Computed values

According to r2SCAN with HSE06 band edges, LiCsCN2 (space group P2/c, #13) has an n-type doping limit below the CBM of 1.09 eV.